compound; symmetry; functional; unit-cell volume (Z = 2) [Å³]
Al2NbRu6Ti3; #12; r2SCAN; 342.3